Task: estimate the DFT-r2SCAN result for MoRuRhIr [Pmmm].
Answer: permittivity at 633 nm (ε1) -9.4 and permittivity at 633 nm (ε2) 49

Task: estimate the DFT-r2SCAN result for Ca₂Sn₃ [P4/mbm].
Answer: permittivity at 633 nm (ε1) -7.1 and permittivity at 633 nm (ε2) 17

Q: What does DFT-r2SCAN give for Nb12PtGa3 [Pmmm]?
A: The permittivity at 633 nm (ε1) is -6.3 and the permittivity at 633 nm (ε2) is 33.

Task: estimate the DFT-r2SCAN result for SrCu₄Al₂ [I4/mcm].
Answer: permittivity at 633 nm (ε1) -5.2 and permittivity at 633 nm (ε2) 8.5